Simulation summary

Within r²SCAN, ZnPd6Fe2 (space group #69) is found to have a nearest neighbours (Fe–Pd) of 2.58 Å and a nearest neighbours (Pd–Zn) of 2.59 Å.
Au2RbCs4H (space group #12) was studied in r²SCAN, where its unscreened plasma energy of free electrons equals 1.82 eV, its least unscreened plasma energy over polarisations equals 1.39 eV, its sunlight absorbed by an opaque piece equals 78 %, its daylight through a 10 nm film equals 88 %, its width of hyperbolic range equals 0.00 eV and its mean interband ε2 from 800 to 2500 nm equals 5.7.
Within r²SCAN, Sr2Cu2US5 (space group C2/m) (remark: without LO-TO splitting) is found to have a highest zone-center phonon frequency of 340 cm-1.
A 2D sheet of AlPSiS (space group #156) (2-layer slab) was studied in PET-OMat-S+D3(BJ) (machine-learned potential), where its cleavage energy equals 0.34 J/m2.